Computed values

We ran PET-OMat-S (machine-learned potential) on AgAlSTe (I212121, orthorhombic) and found that its volume of the conventional unit cell is 420.3 Å³, its number of formula units Z is 4 and its volume per atom is 26.27 Å³.